With r2SCAN shifted to the HSE06 gap, we obtain for Al2O3 in Pnnm a n∞ of 1.53, an electronic contribution to the dielectric constant of 2.34, a n(589 nm) of 1.54, a static electronic birefringence of 0.024, a birefringence (λ = 589 nm) of 0.025 and an Abbe number (νd) of 64. In experiments on Al2O3 (amorphous), the electronic permittivity is 3.2. In experiments on Al2O3 (phase not stated), the refractive index is 1.75 (visible) and the size of the birefringence is 0.008.